Calculations on tetragonal MnMgTe2 (I-42d) (temperature: 300) with Boltzmann equation in r²SCAN yield a mean phonon Γ/ω (r2SCAN, 300 K) of 1.0 %.